Formula, Space group, Method, Result
rock-salt CdTe, Fm-3m, LDA, cell volume V 207.3 Å³; number of atoms in the cell 8; volume per atom 25.92 Å³
NiZnGa2, P-3m1, MACE-MPA-0 (machine-learned potential), cell volume V (4 atoms) 66.54 Å³
Pt3Au7 intermetallic, C2/m, r2SCAN, cell volume V (Z = 2) 335.8 Å³
barium strontium sulfide BaSr3S4, Pm-3m, PBE, cell volume V 235.1 Å³; number of atoms in the cell 8
GeSb2S4, I-4m2, MACE-MPA-0 (machine-learned potential), cell volume V 328.1 Å³; number of formula units Z 2
silver copper fluoride AgCu3F7, P-1, r2SCAN, cell volume V 139.5 Å³; number of atoms in the cell 11; volume per atom 12.68 Å³
scandium gallium oxide ScGaO3, R32, PET-MAD-S 1.6 (machine-learned potential), cell volume V (hexagonal axes) 320.4 Å³; number of formula units Z 6; volume per atom 10.68 Å³
potassium manganese hafnium fluoride KMnHf2F11, P-1, PBE+U, cell volume V (15 atoms) 237.0 Å³
cubanite (CuFe2S3), -, MS2, cell volume V (24 atoms) 437.3 Å³
Ti2W2SSe7, P3m1, rev-vdW-DF2, cell volume V 250.1 Å³; number of formula units Z 1
cubic BAs, F-43m, r2SCAN-L, cell volume V 110.6 Å³; number of formula units Z 4; volume per atom 13.83 Å³
Sr3FeMoO7, I4mm, CHGNet 0.3.0 (machine-learned potential), cell volume V (Z = 2) 334.1 Å³
FePdNi intermetallic, P-6m2, PBEsol, cell volume V 37.03 Å³; number of atoms in the cell 3
CsRbKCdF5, Imm2, LDA, cell volume V (18 atoms) 327.2 Å³
HfMgAl2 intermetallic, P4/mmm, r2SCAN, cell volume V 71.69 Å³; number of formula units Z 1
Na2VOF5, P31, PBE+U, cell volume V 361.5 Å³; number of atoms in the cell 27; volume per atom 13.39 Å³